With DFT-r2SCAN, we obtain for D022 NbGa₃ a product of λ and the phonons' mean square energy in r2SCAN of 58 meV², a logarithmic mean energy of the phonons that couple in r2SCAN of 19.2 meV and a depairing current density without defects of 0.00 MA/cm².